When C7H8Br2Pd in #62 is calculated with r2SCAN+rVV10, the energy above hull is 177 meV/atom, the cohesive energy is 4.48 eV/atom and the density is 2.90 g/cm³. We ran r2SCAN, harmonic on TlNbO4 in #13 and found that its lowest optical phonon at Γ (negative if imaginary) by r2SCAN is 84 cm⁻¹, its highest phonon at Γ without the LO shift by r2SCAN is 775 cm⁻¹, its lowest phonon among the waves that double the cell (negative if imaginary) by r2SCAN is 46 cm⁻¹, its most imaginary phonon (negative, or 0 if there is none) by r2SCAN is 0 cm⁻¹, its top of the phonon spectrum by r2SCAN is 792 cm⁻¹ and its mean phonon frequency by r2SCAN is 333 cm⁻¹. When a (100) slab of YCu2Ga3 in #12 is calculated with r2SCAN+rVV10, the surface energy is 1.53 J/m². We ran r²SCAN on MgNiGe in #62 and found that its bulk modulus is 107 GPa. We ran r2SCAN+rVV10 on amorphous Al69B31 oxynitride with 28% N (remark: a learned potential made the glass) and found that its density is 2.884 g/cm³, its Young's modulus is 154.728 GPa, its mean coordination of the cations is 4.069, its mean bond length is 1.740 Å and its formation energy is -2.449 eV/atom. When NaCl-type SnTe is calculated with r2SCAN + spin-orbit coupling (remark: The undoped crystal's own electrons and holes change the coefficient by 10 μV/K or more up to 10¹⁸ per cm³ at 300 K, up to 10¹⁹ at 600 K and up to 10²⁰ at 900 K, and the second set's often at heavier doping and lower temperature too. Those values hang on the gap, and on giving electrons and holes the same relaxation time. r2SCAN usually makes a gap too narrow. HSE06 gives these bands a gap of 0.06 eV), the undoped conductivity over relaxation time (300 K) is 0.28 ×10¹⁸ per Ω m s, the undoped conductivity over relaxation time (600 K) is 3.0 ×10¹⁸ per Ω m s and the undoped conductivity over relaxation time (900 K) is 9.5 ×10¹⁸ per Ω m s. When p-type conduction in stibnite (Sb2S3) is calculated with r2SCAN + spin-orbit coupling, the Seebeck coefficient at 300 K (doping 1e+18 per cm³) is 549 μV/K, the Seebeck coefficient at 300 K (doping 1e+19 per cm³) is 357 μV/K, the Seebeck coefficient at 300 K (doping 1e+20 per cm³) is 197 μV/K and the Seebeck coefficient at 300 K (doping 1e+21 per cm³) is 73 μV/K. We ran r2SCAN+U on K3Ba2WO6 in #2 and found that its site moments (W) is 0.44 μB. When KUCl6 in #5 is calculated with r2SCAN+U, the distance to the next valence band of its spin is 0.28 eV and the distance to the valence top of the other spin is 0.32 eV. When Pt12Ga3Si in #123 is calculated with r²SCAN, the interband ε2 (3 eV) is 18 and the interband ε2 (5 eV) is 6.4. We ran r2SCAN+U on SrZnMnF6 in #149 and found that its bulk modulus is 71 GPa. When CsKPH in P3m1 is calculated with r2SCAN+rVV10 shifted to the HSE06 gap, the calculated onset above band gap is 0.37 eV, the onset of direct absorption at 10 per μm is 2.83 eV, the direct absorption at 589 nm is 0.00 per μm and the efficiency of an ideal solar cell 0.5 μm thick by direct absorption is 12.2 %.